Calculated properties

rev-vdW-DF2 run on body-centered orthorhombic BeH2 finished: isotropic shear modulus = 26.2 GPa, isotropic Young's modulus = 58.7 GPa, isotropic Poisson's ratio = 0.119, elastic constant C11 = 48.9 GPa, elastic constant C12 = 1.2 GPa, elastic constant C13 = 2.0 GPa
DFT-PBEsol run on CrNi3 intermetallic in Pmmm, orthorhombic, (001) in-plane biaxial strain of +1.5%, no out-of-plane cell relaxation (remark: doubtful) finished: net magnetic moment = 0.00 μB/atom
DFT-r2SCAN run on Hf3CoBi intermetallic in P21/m, monoclinic finished: mean interband ε2 from 800 to 2500 nm = 35
r2SCAN+U run on Ca3 Ir2 La1 Mn2 O12 in P1, triclinic finished: states at Fermi level with spin-orbit coupling = 0.32 per eV per atom
DFT-r2SCAN run on lanthanum iron aluminum oxide (La2FeAlO6) in C2/m, monoclinic finished: formation energy = -3.23 eV/atom
DFT-r2SCAN run on 3C-SiC in F-43m, +1% biaxial strain in the (111) plane finished: lowest optical phonon at the zone centre (negative if imaginary) = 777.0 cm⁻¹
r2SCAN+rVV10 run on ordered Ga0.5Al0.5Sb in R3m, rhombohedral, 300 K finished: frequency below which heat is carried (50%) = 38 cm-1, frequency below which heat is carried (90%) = 84 cm-1
DFT-HSE06 run on H2 O7 Ti3 in C2/m, monoclinic finished: formation energy = -2.60 eV/atom
DFT-HSE06 run on C6H9F6NdO9 in P-1, triclinic (remark: 4f levels left out) finished: computed least direct gap = 6.46 eV
DFT-r2SCAN run on CaYCu4 intermetallic in Imm2, orthorhombic finished: volume = 17.9 Å³/atom
r2SCAN+rVV10 shifted to the HSE06 gap run on Ba1 Ga1 S4 Sb1 in P21/m, monoclinic finished: refractive index at long wavelengths = 2.40, electronic permittivity = 5.75, refractive index at 589 nm = 2.55, birefringence at long wavelengths = 0.040, birefringence at 589 nm = 0.054, Abbe number = 12
DFT-r2SCAN run on aluminum titanium vanadium nitride (AlTi2V2N3) in P63/mmc, hexagonal finished: bulk modulus = 211 GPa
DFT-r2SCAN run on Ba1 O6 Se2 Zn1 in P21/c, monoclinic finished: shear modulus = 17.7 GPa, Young's modulus = 44.7 GPa, Poisson ratio = 0.26, density = 4.61 g/cm³, hydrostatic bulk modulus = 30.0 GPa, universal anisotropy index = 0.67
DFT-r2SCAN run on LaIn0.875Sc0.125O3 in Pnma, random alloy finished: formation energy = -2.93 eV/atom
DFT-r2SCAN run on IrRuCuAl intermetallic in F-43m, cubic finished: phonon-limited resistivity at 300 K = 18.8 μΩ cm
DFT-r2SCAN run on Sr2RhZn5 intermetallic in I4mm, tetragonal finished: volume = 23.3 Å³/atom
DFT-r2SCAN run on zirconium tantalum carbide (ZrTaC2) in R-3m, rhombohedral, neutral missing C atom (next to 6 Ta), supercell size: 32 atoms finished: density of states within about 0.4 eV of the Fermi level = 0.257 states/eV per atom
DFT-r2SCAN run on C1 Ca2 Ir2 Si2 in C2/m, monoclinic finished: elastic constant (C11) = 180 GPa, elastic constant (C12) = 76.8 GPa, elastic constant (C13) = 64.0 GPa, elastic constant (C22) = 205 GPa, elastic constant (C23) = 66.1 GPa, elastic constant (C33) = 208 GPa
DFT-r2SCAN run on Pt5 Sb1 Se3 in Pc, monoclinic finished: net magnetic moment = 0.00 μB/atom
DFT-r2SCAN run on CrIr2 in Pnma finished: nearest neighbours (Cr–Ir) = 2.63 Å, nearest neighbours (Ir–Ir) = 2.64 Å
r2SCAN with HSE06 band edges run on Gd5Si3 on Si(001), with segregated W (remark: this method failed its lab check; 4f levels left out) finished: electron barrier = 0.25 eV, hole barrier = 0.87 eV
DFT-r2SCAN run on FeAl3 intermetallic in P42/mnm, tetragonal, (111) surface plane, without spin polarization finished: work function = 4.24 eV
DFT-r2SCAN run on gadolinium platinum germanide (GdPtGe2) in Immm, orthorhombic finished: elastic constant (C11) = 205 GPa, elastic constant (C12) = 59.2 GPa, elastic constant (C13) = 93.8 GPa, elastic constant (C22) = 247 GPa, elastic constant (C23) = 72.3 GPa, elastic constant (C33) = 184 GPa
r2SCAN+rVV10 run on strontium aluminum arsenide (Sr3Al2As4) in C2/c, monoclinic, 300 K finished: frequency below which heat is carried in 100 nm grains (50%) = 50 cm-1, frequency below which heat is carried in 100 nm grains (90%) = 139 cm-1